According to SevenNet-0 (machine-learned potential), Ag1 Pd2 Pt1 [P4/mmm] has a unit cell volume of 64.31 Å³, a number of formula units Z of 1 and a volume per atom of 16.08 Å³.
At the r²SCAN+U level, Rb2KUF6 [P21/c] shows a cell volume of 422.6 Å³ and a number of formula units Z of 2.
According to AM05, Ag1 Au1 S1 [Pnma] has a cell volume of 234.0 Å³ and a number of formula units Z of 4.
According to r2SCAN, Sc1 Te2 Y1 [R-3m] has a unit cell volume (hexagonal axes) of 328.6 Å³ and a number of atoms in the cell of 12.
At the r2SCAN level, MgPdCu [Ama2] shows a cell volume V of 2231 Å³ and a number of formula units Z of 52.
According to PBEsol, Ni3Cu2Co2 [C2/m] has a unit cell volume (Z = 2) of 148.8 Å³ and a volume per atom of 10.63 Å³.
According to PBE, cubic perovskite caesium lead chloride has a unit cell volume of 188.8 Å³ and a number of formula units Z of 1.
At the r2SCAN level, Ga1 Ge1 Ni3 Zn1 [P-6m2] shows a cell volume (Z = 1) of 82.98 Å³.